Computed values

the study of adsorption in BEEF-vdW (on RPBE's structures) run on orthorhombic SrMgGe in Pnma, orthorhombic, (101) slab finished: BEEF-vdW error estimate for E_ads(H) = 0.17 eV, σ(E_ads) of CO from the BEEF-vdW ensemble = 0.31 eV, standard deviation of E_ads(H) − E_ads(CO) over the BEEF-vdW ensemble = 0.24 eV